Compound	Space group	measured	Method	Remark	Result
CsAgSiTe₃	P222₁, #17	-	r²SCAN	-	ρ_calc 5.13 g/cm³; formation energy with respect to competing phases 59 meV atom⁻¹; atomisation energy per atom 2.96 eV/atom
Na₅Co₃F₁₂	P6̄2m, #189	-	r2SCAN+U	-	ρ_calc 3.63 g/cm³; formation energy with respect to competing phases 16 meV atom⁻¹; density of states at the Fermi energy 0.48 per eV per atom
ZnNi₃O₄	Pm3̄m, #221	-	r2SCAN+U	-	ρ_calc 6.83 g/cm³; formation energy with respect to competing phases 28 meV atom⁻¹
amorphous Al/Sr-doped SiO₂ (16 cation % Al and 8 cation % Sr)	-	-	r2SCAN+rVV10	a learned potential made the glass	volumetric mass density 2.465 g/cm³; tensile modulus 69.876 GPa; mean cation coordination number 4.202; average bond length 1.768 Å; formation energy -3.029 eV/atom
CrAgAl₂	Pmm2, #25	-	r²SCAN	-	ρ_calc 5.75 g/cm³; formation energy with respect to competing phases 57 meV atom⁻¹; atomisation energy per atom 3.49 eV/atom; density of states at the Fermi energy 0.31 per eV per atom
Sn₅Se₇	C2/m, #12	-	r²SCAN	-	ρ_calc 5.74 g/cm³; formation energy with respect to competing phases 29 meV atom⁻¹; atomisation energy per atom 3.24 eV/atom; density of states at the Fermi energy 0.17 per eV per atom
Ge₃SiTe₅	P2₁/c, #14	-	r²SCAN	-	ρ_calc 5.13 g/cm³; formation energy with respect to competing phases 9 meV atom⁻¹; atomisation energy per atom 3.14 eV/atom
Ag₂Al₂Te₃Se	C2, #5	-	r²SCAN	-	ρ_calc 5.21 g/cm³; formation energy with respect to competing phases 10 meV atom⁻¹; atomisation energy per atom 3.29 eV/atom
amorphous germanium-arsenic-selenium (6 at.% Ge, 19 at.% As and 75 at.% Se)	-	-	a learned potential	-	volumetric mass density 4.131 g/cm³; total atomic number density 31.967 atoms/nm³; mean coordination number 2.313
InNb₆Te₃Se₅	P6̄, #174	-	r²SCAN	-	ρ_calc 7.33 g/cm³; formation energy with respect to competing phases 21 meV atom⁻¹; atomisation energy per atom 4.81 eV/atom; density of states at the Fermi energy 0.28 per eV per atom
KBiO₂	C2/c, #15	-	r²SCAN	-	ρ_calc 6.08 g/cm³; formation energy with respect to competing phases -42 meV atom⁻¹; atomisation energy per atom 3.70 eV/atom
Sb₂OSe₂	C2/m, #12	-	vdW-DF3-opt2	-	ρ_calc 5.83 g/cm³; formation energy with respect to competing phases 13 meV atom⁻¹
delta′-NbN	P6₃/mmc, #194	NbN (B1 (NaCl), Fm-3m): density 8.43 g/cm³; NbN (phase not stated): cohesive energy 7.51 eV per atom	r²SCAN	-	ρ_calc 8.33 g/cm³; formation energy with respect to competing phases 27 meV atom⁻¹; atomisation energy per atom 6.92 eV/atom; density of states at the Fermi energy 0.17 per eV per atom
Fe₂TiO₅	Cc, #9	Fe2TiO5 (pseudobrookite, Cmcm): density 4.39 g/cm³	r2SCAN+U	-	ρ_calc 4.73 g/cm³; formation energy with respect to competing phases 23 meV atom⁻¹
a-Hf-Si-Zr-Ta-O (cation ratio Hf:Si:Zr:Ta = 75:9:9:7)	-	-	r2SCAN+rVV10	a learned potential made the glass	volumetric mass density 8.461 g/cm³; tensile modulus 141.112 GPa; mean cation coordination number 6.195; average bond length 2.075 Å; formation energy -3.598 eV/atom
a-B-Si-Al-Ba-O (cation ratio B:Si:Al:Ba = 26:26:25:23)	-	-	r2SCAN+rVV10	a learned potential made the glass	volumetric mass density 3.400 g/cm³; tensile modulus 53.962 GPa; mean cation coordination number 4.745; average bond length 2.099 Å; formation energy -3.051 eV/atom
BiAsSe₂Te	R3̄m, #166	-	HSE06+D3	-	ρ_calc 6.914 g/cm³; mean nearest-neighbour (NN) spacing 2.783 Å; unit-cell parameter a 4.020 Å; cell length c 58.63 Å; average of the 6 shortest interatomic distances from the As site 2.804 Å
TiWO₄	P2₁/m, #11	-	r²SCAN	-	ρ_calc 7.34 g/cm³; formation energy with respect to competing phases 135 meV atom⁻¹; atomisation energy per atom 6.58 eV/atom; density of states at the Fermi energy 0.13 per eV per atom
CsAgCO₃	Ibca, #73	-	r²SCAN	-	ρ_calc 4.73 g/cm³; formation energy with respect to competing phases -28 meV atom⁻¹; atomisation energy per atom 4.68 eV/atom
ZrCrSi	Pnma, #62	-	r²SCAN	-	ρ_calc 5.77 g/cm³; formation energy with respect to competing phases 25 meV atom⁻¹; atomisation energy per atom 5.25 eV/atom; density of states at the Fermi energy 0.58 per eV per atom
a-Ti-Pb-Bi-O (cation ratio Ti:Pb:Bi = 50:35:15)	-	-	r2SCAN+rVV10	a learned potential made the glass	volumetric mass density 6.562 g/cm³; tensile modulus 57.7 GPa; mean cation coordination number 5.38; average bond length 2.184 Å; formation energy -2.48 eV/atom
Ba2AlGe3	Pmm2	-	r²SCAN	-	ρ_calc 5.11 g/cm³
Y₂InH	P4/nmm, #129	-	r²SCAN	-	ρ_calc 5.53 g/cm³; formation energy with respect to competing phases 89 meV atom⁻¹; atomisation energy per atom 3.82 eV/atom; density of states at the Fermi energy 0.49 per eV per atom
Hg₃Te₂S	P4̄m2, #115	-	r2SCAN+rVV10	-	ρ_calc 7.83 g/cm³; formation energy with respect to competing phases 32 meV atom⁻¹; atomisation energy per atom 1.87 eV/atom; density of states at the Fermi energy 0.01 per eV per atom
Mn₅PdCo₆	Cmmm, #65	-	r²SCAN	-	ρ_calc 8.343 g/cm³; mean nearest-neighbour (NN) spacing 2.493 Å; unit-cell parameter a 4.099 Å; b-axis lattice constant 12.31 Å; cell length c 5.795 Å; average of the 8 shortest interatomic distances from the Pd site 2.516 Å
Sr₃Zr₂O₇	Cmcm, #63	-	r²SCAN	-	ρ_calc 5.21 g/cm³; formation energy with respect to competing phases 12 meV atom⁻¹; atomisation energy per atom 6.53 eV/atom
Be₂GaAlSbAsTe₂	R3m, #160	-	r2SCAN+rVV10	-	ρ_calc 4.88 g/cm³; atomisation energy per atom 3.56 eV/atom
La₂Pd₂S₅	C2/m, #12	-	r2SCAN+rVV10	-	ρ_calc 5.31 g/cm³; formation energy with respect to competing phases 165 meV atom⁻¹; atomisation energy per atom 5.10 eV/atom; density of states at the Fermi energy 0.15 per eV per atom
amorphous germanium-tellurium-sulfur (5 at.% Ge, 47 at.% Te and 48 at.% S)	-	-	r2SCAN+rVV10	a learned potential made the glass	density d 4.26 g/cm³
KLiF₂	Cmcm, #63	-	r²SCAN	-	ρ_calc 2.57 g/cm³; atomisation energy per atom 4.08 eV/atom
CuSc2Ti6N7	P4332	-	r²SCAN	-	ρ_calc 5.31 g/cm³; atomisation energy per atom 6.24 eV/atom; density of states at the Fermi energy 0.158 per eV per atom
LiZn₂CoMn₂O₈	P2₁2₁2₁, #19	-	r2SCAN+U	-	ρ_calc 5.23 g/cm³; formation energy with respect to competing phases 16 meV atom⁻¹